First-principles data

According to r²SCAN, YRh4Ge6 (#121) has a shear elastic modulus of 63.5 GPa, a Young's modulus (Y) of 166 GPa, a Poisson's ratio ν of 0.31, a ρ of 8.10 g cm⁻³, a bulk modulus under hydrostatic loading of 147 GPa and a universal anisotropy of 0.57.
According to r²SCAN, double perovskite Ca2ScSbO6 has a shear elastic modulus of 95.0 GPa, a Young's modulus (Y) of 239 GPa, a Poisson's ratio ν of 0.26, a ρ of 4.68 g cm⁻³, a bulk modulus under hydrostatic loading of 163 GPa and a universal anisotropy of 0.05.
According to r²SCAN, Sr7Os4O19 (#12) has a shear elastic modulus of 53.8 GPa, a Young's modulus (Y) of 139 GPa, a Poisson's ratio ν of 0.30, a ρ of 7.14 g cm⁻³ and a bulk modulus under hydrostatic loading of 113 GPa.
At the r²SCAN level, ZnS (#156) shows a shear elastic modulus of 35.7 GPa, a Young's modulus (Y) of 92.9 GPa, a Poisson's ratio ν of 0.30, a ρ of 4.13 g cm⁻³, a bulk modulus under hydrostatic loading of 78.5 GPa and a universal anisotropy of 0.57. In experiments on ZnS (F-43m), the Young's modulus is 74.5 GPa (Cleartran grade). In experiments on ZnS (phase not stated), the Poisson's ratio is 0.3 and the density is 4.079 g/cm³ (300 K). In experiments on ZnS (sphalerite, F-43m), the shear modulus is 32.3 GPa (isotropic polycrystalline average). In experiments on ZnS (zincblende, F-43m), the bulk modulus is 77.6 GPa.